Simulation summary

HfMnIr2 (P4/mmm) was studied in r2SCAN, where its unit cell volume (Z = 1) equals 62.32 Å³.
In₄PAsSb₂ (Pmm2) was studied in r2SCAN, where its cell volume equals 247.7 Å³, its number of formula units Z equals 1 and its volume per atom equals 30.96 Å³.
CuMoNbTi (Pmmm) was studied in vdW-DF2, where its unit cell volume equals 267.2 Å³ and its number of atoms in the cell equals 16.
Within r²SCAN+SOC, AlZnNSe (R3m) is found to have a conventional cell volume (hexagonal axes) of 186.8 Å³ and a number of formula units Z of 3.